Y3Ir (Pnma, no. 62) by r²SCAN -> worst-axis resistivity scaling figure of merit ρ_0 × λ 34.2 ×10⁻¹⁶ Ω m²